Calculated properties

PBEsol run on monoclinic CdMgSrP₂ [Cm] finished: volume of the unit cell = 686.1 Å³, number of formula units Z = 6, volume per atom = 22.87 Å³